DFT results

r2SCAN+rVV10 gives PbMg2As2 (P-3m1) a net magnetic moment μ of 0.00 Bohr magnetons per atom. r2SCAN+D4 gives PtTeSe (P3m1) a net magnetic moment μ of 0.00 Bohr magnetons per atom. r²SCAN predicts that Na3FeF6 (trisodium hexafluoroferrate) (P2_1/c) (remark: the magnetic order is undecided) has a net magnetic moment μ of 0.00 Bohr magnetons per atom. r2SCAN+rVV10 gives Rb2AgBiF6 (Fm-3m) a net magnetic moment μ of 0.00 Bohr magnetons per atom. r²SCAN predicts that SnSrF4 (P4/nmm) has a net magnetic moment μ of 0.00 Bohr magnetons per atom. r²SCAN gives TcMgLiSi (P4/nmm) (remark: the magnetic order is undecided) a net magnetic moment μ of 0.00 Bohr magnetons per atom. r2SCAN+rVV10 predicts that Au4Ba5Te3 (P-3m1) has a net magnetic moment μ of 0.00 Bohr magnetons per atom. r2SCAN+rVV10 gives Ba2Cu3O4Br2 (C2/m) (remark: the magnetic order is undecided) a net magnetic moment μ of 0.09 Bohr magnetons per atom. r²SCAN predicts that LaAl3B4O12 (R32) has a net magnetic moment μ of 0.00 Bohr magnetons per atom. r²SCAN predicts that Ni2Sc2Ge (Immm) has a net magnetic moment μ of 0.00 Bohr magnetons per atom. r²SCAN gives KRbSiF6 (F-43m) a net magnetic moment μ of 0.00 Bohr magnetons per atom. r²SCAN gives NiRb2H4 (I4/mmm) a net magnetic moment μ of 0.00 Bohr magnetons per atom.